Computed values

compound, space group, theory, dω_max/dP [cm-1/GPa], Grüneisen parameter of the highest-frequency mode, minimum of −∂ln ω_i/∂ln V over modes with ω_i ≥ 50 cm-1, K_0 [GPa]
AgCuInGaTe4, I-4, r2SCAN+rVV10, 6.2, 1.56, -0.7, 51
kanonaite (MnAlSiO5), -, r2SCAN+U, 5.8, 0.73, -2.5, 132